Calculations on PbZnSnS$_{3}$ in P3m1 with vdW-DF-cx yield a DOS within ~0.2 eV of E$_{F}$ of 0.043 states/eV per atom.
With GGA-PBEsol, we obtain for ScIrAl in P-62m a DOS within ~0.2 eV of E$_{F}$ of 0.664 states/eV per atom.
Calculations on a freestanding sheet of InBi$_{2}$Se$_{4}$ in R-3m (number of layers: 2) with r2SCAN+D4+SOC yield a DOS within ~0.2 eV of E$_{F}$ of 0.587 states/eV per atom.
With r²SCAN, we obtain for Co$_{7}$Ni$_{2}$ in P-31m a DOS within ~0.2 eV of E$_{F}$ of 0.894 states/eV per atom, an electron spin polarization in an energy window around E$_{F}$ of -71.06 % and a largest on-site spin moment of 2.012 Bohr magnetons.
Calculations on AgGa$_{2}$Al$_{5}$ in Fmmm with r²SCAN yield a DOS within ~0.2 eV of E$_{F}$ of 0.303 states/eV per atom.
Calculations on BaSrPt2Pb6 in Amm2 with HSEsol yield a DOS within ~0.2 eV of E$_{F}$ of 0.360 states/eV per atom.
Calculations on FeIn$_{2}$S$_{4}$ in I-4 (biaxially strained by -0.5% in the (110) plane) with vdW-DF2 yield a DOS within ~0.2 eV of E$_{F}$ of 0.522 states/eV per atom, an electron spin polarization in an energy window around E$_{F}$ of -99.99 % and a largest on-site spin moment of 3.210 Bohr magnetons.
Calculations on TiPt2Se4Te2 in Cm (on the lattice of ZrPt2Se4Te2) with vdW-DF-C09 yield a DOS within ~0.2 eV of E$_{F}$ of 0.260 states/eV per atom.
Calculations on ScAgAs2 in P4/nmm with OFR2 yield a DOS within ~0.2 eV of E$_{F}$ of 0.306 states/eV per atom.
Calculations on a (100) film of Pd2Zn5 (about 13 Å thick, with Li for the outermost Zn) with GGA-PBEsol yield a DOS within ~0.2 eV of E$_{F}$ of 0.335 states/eV per atom.
With HSE06, we obtain for a (10-10) slab of C14 Laves phase LuRe$_{2}$ (13.8 Å thick layer) a DOS within ~0.2 eV of E$_{F}$ of 0.506 states/eV per atom.
Calculations on WMoSiGe$_{3}$ in Cm with WC yield a DOS within ~0.2 eV of E$_{F}$ of 0.200 states/eV per atom.
With PBEsol+SOC, we obtain for ErPdSb in F-43m a DOS within ~0.2 eV of E$_{F}$ of 2.495 states/eV per atom, a largest on-site spin moment of 2.458 Bohr magnetons and a largest single-atom μ$_{orb}$ (magnitude) of 3.350 Bohr magnetons.
Calculations on Ga$_{2}$NP in P3m1 (biaxially strained by +1.2% in the (10-10) plane) with OFR2 (remark: doubtful: the average over energy may be far from the value at the Fermi level itself, and can even change the other way) yield a DOS within ~0.2 eV of E$_{F}$ of 0.084 states/eV per atom.
Calculations on TiW2NbC4 in Pmm2 with r²SCAN yield a DOS within ~0.2 eV of E$_{F}$ of 0.370 states/eV per atom.
With sX-LDA, we obtain for IrPt2Al2 in P-3m1 (at 20 GPa) a DOS within ~0.2 eV of E$_{F}$ of 0.147 states/eV per atom.
Calculations on VPbO2 in R-3m (+2% uniaxial strain along [11-20], other dimensions held) with optB88-vdW yield a DOS within ~0.2 eV of E$_{F}$ of 0.935 states/eV per atom, an average v$_{F}$ of 2.212 10⁵ m/s, an electron spin polarization in an energy window around E$_{F}$ of 90.46 % and a largest on-site spin moment of 1.684 Bohr magnetons.
With HSE03, we obtain for YZnNiGe2 in I-4m2 a DOS within ~0.2 eV of E$_{F}$ of 0.186 states/eV per atom.
With rSCAN, we obtain for CoNiCd2 in P4/mmm a DOS within ~0.2 eV of E$_{F}$ of 0.739 states/eV per atom and an average v$_{F}$ of 2.742 10⁵ m/s.
Calculations on Zr$_{5}$Rh$_{4}$Co in P4/mmm with rMS-RPBEl yield a DOS within ~0.2 eV of E$_{F}$ of 0.967 states/eV per atom.
With r2SCAN+SOC, we obtain for Zr$_{2}$NiP$_{2}$ in P6$_{3}$/mmc a DOS within ~0.2 eV of E$_{F}$ of 0.181 states/eV per atom.
Calculations on Nb2CrMn in Fm-3m with LDA yield a DOS within ~0.2 eV of E$_{F}$ of 0.804 states/eV per atom and an average v$_{F}$ of 3.962 10⁵ m/s.
With vdW-DF-cx, we obtain for the (001) surface of Ca3InGa in Cmcm (7.9 Å film) (remark: doubtful) a DOS within ~0.2 eV of E$_{F}$ of 0.794 states/eV per atom.
With TPSS, we obtain for Nb2Co3Al in P4/mmm a DOS within ~0.2 eV of E$_{F}$ of 0.862 states/eV per atom.
Calculations on MoCuAl$_{2}$ in P4/mmm with WC yield a DOS within ~0.2 eV of E$_{F}$ of 0.674 states/eV per atom and an average v$_{F}$ of 3.132 10⁵ m/s.
With MS-PBEl, we obtain for FeRu$_{3}$ in Pmm2 a DOS within ~0.2 eV of E$_{F}$ of 0.897 states/eV per atom and an average v$_{F}$ of 4.326 10⁵ m/s.
Calculations on NbSn$_{2}$SSe$_{5}$ in P3m1 with LDA yield a DOS within ~0.2 eV of E$_{F}$ of 0.300 states/eV per atom.
With r2SCAN+rVV10, we obtain for NiCuAl$_{2}$ in R3m a DOS within ~0.2 eV of E$_{F}$ of 0.413 states/eV per atom and an average v$_{F}$ of 5.302 10⁵ m/s.
Calculations on ordered Zr$_{0.5}$Ti$_{0.5}$Pd in P4/mmm (-1.5% equibiaxial strain in (001), other strain components zero) with GGA-PBEsol yield a DOS within ~0.2 eV of E$_{F}$ of 0.957 states/eV per atom, an average v$_{F}$ of 3.682 10⁵ m/s, a total energy per atom referenced to zero strain of 7.864 meV atom⁻¹ and a direction-averaged in-plane stress σ$_{ip}$ (positive for tension) of -4.946 GPa.
With HSE06, we obtain for Al$_{2}$In$_{2}$N$_{2}$PAs in Pmm2 (biaxially strained by +2% in the (100) plane) a DOS within ~0.2 eV of E$_{F}$ of 0.064 states/eV per atom, a total energy per atom referenced to zero strain of 8.422 meV atom⁻¹ and a direction-averaged in-plane stress σ$_{ip}$ (positive for tension) of 3.760 GPa.
With TASK, we obtain for W$_{5}$As$_{4}$ in I4/m a DOS within ~0.2 eV of E$_{F}$ of 0.338 states/eV per atom.
Calculations on CuBeSe$_{2}$ in I-42d ([110] axis strained uniaxially by +1%) with r²SCAN yield a DOS within ~0.2 eV of E$_{F}$ of 0.679 states/eV per atom, a total energy per atom referenced to zero strain of 0.347 meV atom⁻¹ and a uniaxial stress (+ tensile, − compressive) of 0.773 GPa.